Computed values

ThTeSe2 (Cmcm, No. 63) / vdW-DF-cx / unit cell volume (16 atoms) 421.9 Å³
PtPd2Mg (P4/mmm, No. 123) / DFT-PBEsol / conventional cell volume (4 atoms) 59.75 Å³
CdGaCrO4 (Imma, No. 74) / r2SCAN+U / unit cell volume 320.3 Å³ / number of atoms in the cell 28
ScInGa2O6 (R3, No. 146) / MACE-MPA-0 (machine-learned potential) / conventional cell volume (hexagonal axes, 30 atoms) 338.0 Å³
U5C2OS2 (R3m, No. 160) / DFT (r2SCAN) / unit cell volume (hexagonal axes, 30 atoms) 536.7 Å³
Cs3MgInSn3 (Pmn2_1, No. 31) / DFT (r2SCAN) / volume of the conventional unit cell (16 atoms) 741.0 Å³
ordered Si0.5Ge0.5 (Pnnm, No. 58) / DFT (r2SCAN) / unit cell volume 170.6 Å³ / number of atoms in the cell 8
Ta3Ni (Pm-3n) / hybrid DFT (HSE06) / unit-cell volume (8 atoms) 130.1 Å³
Mg2CdZnTe4 (P-4m2, No. 115) / DFT (LDA) / cell volume 249.0 Å³ / number of atoms in the cell 8 / volume per atom 31.12 Å³
NaLuTe2 (R-3m, No. 166) / DFT (r2SCAN) / conventional cell volume (hexagonal axes) 367.6 Å³ / number of atoms in the cell 12 / volume per atom 30.63 Å³
MnZrO3 (R-3, No. 148) / PET-OMat-S (machine-learned potential) / cell volume V (hexagonal axes, 30 atoms) 380.2 Å³
CsCl-type LaZn (Pm-3m, No. 221) / BLYP / unit cell volume 56.44 Å³ / number of formula units Z 1